trigonal SnSi2 in P3m1 was studied in PET-OMat-S (machine-learned potential), where its cell volume (Z = 2) equals 151.5 Å³ and its volume per atom equals 25.24 Å³. Mn3FeCo2Ni6 in Pmm2 was studied in MEAM (force field), where its unit cell volume equals 136.7 Å³ and its number of formula units Z equals 1. tetragonal BeNbB in I4_1md was studied in DFT-r2SCAN, where its cell volume V (12 atoms) equals 120.6 Å³ and its volume per atom equals 10.05 Å³. Within DFT-r2SCAN, tetragonal AlIn2CuNi11Te2 in I4mm is found to have a cell volume V of 468.5 Å³, a number of formula units Z of 2 and a volume per atom of 13.78 Å³.